PrCuPb (P63/mmc) was studied in r2SCAN meta-GGA, where its bare intraband plasma frequency ħω_p equals 2.64 eV, its minimum unscreened plasma energy over polarizations equals 1.84 eV, its solar energy absorption of an opaque layer equals 48 %, its VLT (10 nm film) equals 34 % and its average interband contribution to Im(ε) in the 800–2500 nm range equals 28.
AsC2GaV4 (P-6m2) was studied in r2SCAN meta-GGA, where its bare intraband plasma frequency ħω_p equals 3.40 eV, its minimum unscreened plasma energy over polarizations equals 1.95 eV, its lowest plasmon energy equals 22.05 eV, its solar energy absorption of an opaque layer equals 45 %, its VLT (10 nm film) equals 21 % and its width of the hyperbolic region equals 0.00 eV.
Ni12Pt2Si7 (P-6) was studied in r2SCAN meta-GGA, where its bare intraband plasma frequency ħω_p equals 4.22 eV, its minimum unscreened plasma energy over polarizations equals 3.88 eV, its lowest plasmon energy equals 19.38 eV, its solar energy absorption of an opaque layer equals 45 %, its VLT (10 nm film) equals 26 % and its width of the hyperbolic region equals 0.00 eV.
PdAg2F (P-6m2) was studied in r2SCAN meta-GGA, where its bare intraband plasma frequency ħω_p equals 4.20 eV, its minimum unscreened plasma energy over polarizations equals 1.82 eV, its solar energy absorption of an opaque layer equals 52 %, its VLT (10 nm film) equals 47 %, its width of the hyperbolic region equals 0.59 eV and its average interband contribution to Im(ε) in the 800–2500 nm range equals 8.3.
Within r2SCAN meta-GGA, Au2BiPd (F-43m) is found to have a bare intraband plasma frequency ħω_p of 5.95 eV, a lowest plasmon energy of 11.00 eV, a localised surface plasmon Q factor (−ε1/ε2) for 633 nm light of 0.01, a solar energy absorption of an opaque layer of 36 %, a VLT (10 nm film) of 16 % and an average interband contribution to Im(ε) in the 800–2500 nm range of 30.
Al4SnY (F-43m) was studied in r2SCAN meta-GGA, where its bare intraband plasma frequency ħω_p equals 5.92 eV, its lowest plasmon energy equals 14.57 eV, its localised surface plasmon Q factor (−ε1/ε2) for 633 nm light equals 0.82, its solar energy absorption of an opaque layer equals 24 %, its VLT (10 nm film) equals 12 % and its average interband contribution to Im(ε) in the 800–2500 nm range equals 70.
AlCu3Zr2 (P63/mmc) was studied in r2SCAN meta-GGA, where its bare intraband plasma frequency ħω_p equals 3.74 eV, its minimum unscreened plasma energy over polarizations equals 3.68 eV, its lowest plasmon energy equals 15.93 eV, its localised surface plasmon Q factor (−ε1/ε2) for 633 nm light equals 0.29, its solar energy absorption of an opaque layer equals 38 % and its VLT (10 nm film) equals 24 %.
Within r2SCAN meta-GGA, Hf6N8Sc (Fm-3m) is found to have a bare intraband plasma frequency ħω_p of 5.55 eV, a lowest plasmon energy of 15.53 eV, a localised surface plasmon Q factor (−ε1/ε2) for 633 nm light of 0.16, a solar energy absorption of an opaque layer of 42 %, a VLT (10 nm film) of 78 % and an average interband contribution to Im(ε) in the 800–2500 nm range of 0.39.
Ag5Y (C2/m) was studied in r2SCAN meta-GGA, where its bare intraband plasma frequency ħω_p equals 5.37 eV, its minimum unscreened plasma energy over polarizations equals 4.81 eV, its lowest plasmon energy equals 9.13 eV, its localised surface plasmon Q factor (−ε1/ε2) for 633 nm light equals 0.78, its solar energy absorption of an opaque layer equals 33 % and its VLT (10 nm film) equals 43 %.
cubic Laves phase Fe2Yb (Fd-3m) was studied in r2SCAN meta-GGA, where its bare intraband plasma frequency ħω_p equals 1.92 eV, its lowest plasmon energy equals 10.25 eV, its localised surface plasmon Q factor (−ε1/ε2) for 633 nm light equals 0.05, its solar energy absorption of an opaque layer equals 38 %, its VLT (10 nm film) equals 21 % and its average interband contribution to Im(ε) in the 800–2500 nm range equals 50.
Within r2SCAN meta-GGA, orthorhombic B2Mo2Ni is found to have a bare intraband plasma frequency ħω_p of 3.40 eV, a minimum unscreened plasma energy over polarizations of 3.29 eV, a solar energy absorption of an opaque layer of 42 %, a VLT (10 nm film) of 17 %, a width of the hyperbolic region of 0.00 eV and an average interband contribution to Im(ε) in the 800–2500 nm range of 44.
Within r²SCAN+rVV10, La3IrS2 (I4/mmm) is found to have a bare intraband plasma frequency ħω_p of 3.83 eV, a minimum unscreened plasma energy over polarizations of 2.84 eV, a lowest plasmon energy of 11.52 eV, a solar energy absorption of an opaque layer of 60 %, a VLT (10 nm film) of 55 % and a width of the hyperbolic region of 0.00 eV.
Within r2SCAN meta-GGA, CaCuIrLa (Amm2) is found to have a bare intraband plasma frequency ħω_p of 3.52 eV, a minimum unscreened plasma energy over polarizations of 2.50 eV, a lowest plasmon energy of 9.31 eV, a solar energy absorption of an opaque layer of 48 %, a VLT (10 nm film) of 31 % and a width of the hyperbolic region of 0.00 eV.
As3S2SnY6 (C2/m) was studied in r2SCAN meta-GGA, where its bare intraband plasma frequency ħω_p equals 3.23 eV, its minimum unscreened plasma energy over polarizations equals 3.00 eV, its lowest plasmon energy equals 16.26 eV, its solar energy absorption of an opaque layer equals 64 %, its VLT (10 nm film) equals 51 % and its width of the hyperbolic region equals 0.00 eV.
YMnRu (Imma) was studied in r2SCAN meta-GGA, where its bare intraband plasma frequency ħω_p equals 3.64 eV, its minimum unscreened plasma energy over polarizations equals 2.89 eV, its lowest plasmon energy equals 12.91 eV, its localised surface plasmon Q factor (−ε1/ε2) for 633 nm light equals 0.16, its solar energy absorption of an opaque layer equals 39 % and its VLT (10 nm film) equals 23 %.
ordered ScMg1.5Zn0.5Au (P-4m2) was studied in r2SCAN meta-GGA, where its bare intraband plasma frequency ħω_p equals 4.13 eV, its minimum unscreened plasma energy over polarizations equals 3.74 eV, its lowest plasmon energy equals 12.25 eV, its localised surface plasmon Q factor (−ε1/ε2) for 633 nm light equals 0.33, its solar energy absorption of an opaque layer equals 42 % and its VLT (10 nm film) equals 41 %.
Within r2SCAN meta-GGA, InZnZr3 (P21/m) is found to have a bare intraband plasma frequency ħω_p of 2.22 eV, a minimum unscreened plasma energy over polarizations of 1.79 eV, a lowest plasmon energy of 14.44 eV, a solar energy absorption of an opaque layer of 44 %, a VLT (10 nm film) of 23 % and a width of the hyperbolic region of 0.00 eV.
Within r2SCAN meta-GGA, BaCa2MgPd (P4/mmm) is found to have a bare intraband plasma frequency ħω_p of 3.10 eV, a minimum unscreened plasma energy over polarizations of 2.94 eV, a lowest plasmon energy of 7.31 eV, a localised surface plasmon Q factor (−ε1/ε2) for 633 nm light of 0.59, a solar energy absorption of an opaque layer of 45 % and a VLT (10 nm film) of 45 %.
MnZn2 (I41/amd) was studied in r2SCAN meta-GGA, where its bare intraband plasma frequency ħω_p equals 4.53 eV, its minimum unscreened plasma energy over polarizations equals 3.08 eV, its lowest plasmon energy equals 13.89 eV, its localised surface plasmon Q factor (−ε1/ε2) for 633 nm light equals 0.36, its solar energy absorption of an opaque layer equals 35 % and its VLT (10 nm film) equals 20 %.
Within r2SCAN meta-GGA, Ge2LaRh3 (Imma) is found to have a bare intraband plasma frequency ħω_p of 2.45 eV, a minimum unscreened plasma energy over polarizations of 1.81 eV, a lowest plasmon energy of 14.44 eV, a solar energy absorption of an opaque layer of 46 %, a VLT (10 nm film) of 25 % and a width of the hyperbolic region of 0.00 eV.
Co4YZn (F-43m) was studied in r2SCAN meta-GGA, where its bare intraband plasma frequency ħω_p equals 4.13 eV, its lowest plasmon energy equals 14.63 eV, its localised surface plasmon Q factor (−ε1/ε2) for 633 nm light equals 0.49, its solar energy absorption of an opaque layer equals 36 %, its VLT (10 nm film) equals 24 % and its average interband contribution to Im(ε) in the 800–2500 nm range equals 50.
Sr6Rh2Pt (P-31m) was studied in r2SCAN meta-GGA, where its bare intraband plasma frequency ħω_p equals 2.63 eV, its minimum unscreened plasma energy over polarizations equals 2.35 eV, its lowest plasmon energy equals 5.64 eV, its localised surface plasmon Q factor (−ε1/ε2) for 633 nm light equals 0.36, its solar energy absorption of an opaque layer equals 49 % and its VLT (10 nm film) equals 45 %.
LaMg3Y2 (P4/mmm) was studied in r2SCAN meta-GGA, where its bare intraband plasma frequency ħω_p equals 2.79 eV, its lowest plasmon energy equals 11.08 eV, its localised surface plasmon Q factor (−ε1/ε2) for 633 nm light equals 0.25, its solar energy absorption of an opaque layer equals 41 %, its VLT (10 nm film) equals 28 % and its width of the hyperbolic region equals 0.00 eV.
Within r2SCAN meta-GGA, CrNbW4 (P4/mmm) is found to have a bare intraband plasma frequency ħω_p of 6.65 eV, a minimum unscreened plasma energy over polarizations of 6.16 eV, a solar energy absorption of an opaque layer of 36 %, a VLT (10 nm film) of 16 %, a width of the hyperbolic region of 0.00 eV and an average interband contribution to Im(ε) in the 800–2500 nm range of 35.
Within r2SCAN meta-GGA, NiIrZnGa (F-43m) is found to have a bare intraband plasma frequency ħω_p of 5.91 eV, a lowest plasmon energy of 19.36 eV, a localised surface plasmon Q factor (−ε1/ε2) for 633 nm light of 0.13, a solar energy absorption of an opaque layer of 39 %, a VLT (10 nm film) of 28 % and an average interband contribution to Im(ε) in the 800–2500 nm range of 25.
AsNiTe (Pmn21) was studied in r2SCAN meta-GGA, where its bare intraband plasma frequency ħω_p equals 4.61 eV, its minimum unscreened plasma energy over polarizations equals 4.16 eV, its lowest plasmon energy equals 6.23 eV, its solar energy absorption of an opaque layer equals 42 %, its VLT (10 nm film) equals 18 % and its width of the hyperbolic region equals 0.00 eV.
AlPtZr4 (I422) was studied in r2SCAN meta-GGA, where its bare intraband plasma frequency ħω_p equals 2.60 eV, its minimum unscreened plasma energy over polarizations equals 1.90 eV, its lowest plasmon energy equals 16.22 eV, its localised surface plasmon Q factor (−ε1/ε2) for 633 nm light equals 0.47, its solar energy absorption of an opaque layer equals 35 % and its VLT (10 nm film) equals 27 %.
Pt5Sn (C2/m) was studied in r2SCAN meta-GGA, where its bare intraband plasma frequency ħω_p equals 4.27 eV, its minimum unscreened plasma energy over polarizations equals 4.12 eV, its lowest plasmon energy equals 23.26 eV, its localised surface plasmon Q factor (−ε1/ε2) for 633 nm light equals 0.43, its solar energy absorption of an opaque layer equals 33 % and its VLT (10 nm film) equals 20 %.
Within r²SCAN+rVV10, PrBi (Fm-3m) is found to have a bare intraband plasma frequency ħω_p of 2.24 eV, a lowest plasmon energy of 12.36 eV, a solar energy absorption of an opaque layer of 58 %, a VLT (10 nm film) of 33 % and an average interband contribution to Im(ε) in the 800–2500 nm range of 13.
InLa3Ru (P21/m) was studied in r2SCAN meta-GGA, where its bare intraband plasma frequency ħω_p equals 2.37 eV, its minimum unscreened plasma energy over polarizations equals 2.05 eV, its lowest plasmon energy equals 11.48 eV, its solar energy absorption of an opaque layer equals 43 %, its VLT (10 nm film) equals 21 % and its width of the hyperbolic region equals 0.00 eV.
AlCaZn2 (Cmcm) was studied in r2SCAN meta-GGA, where its bare intraband plasma frequency ħω_p equals 4.88 eV, its minimum unscreened plasma energy over polarizations equals 3.81 eV, its lowest plasmon energy equals 12.70 eV, its localised surface plasmon Q factor (−ε1/ε2) for 633 nm light equals 0.45, its solar energy absorption of an opaque layer equals 36 % and its VLT (10 nm film) equals 20 %.
Ga4Rh3 (R-3m) was studied in r2SCAN meta-GGA, where its bare intraband plasma frequency ħω_p equals 5.33 eV, its minimum unscreened plasma energy over polarizations equals 4.21 eV, its lowest plasmon energy equals 18.95 eV, its localised surface plasmon Q factor (−ε1/ε2) for 633 nm light equals 0.22, its solar energy absorption of an opaque layer equals 41 % and its VLT (10 nm film) equals 28 %.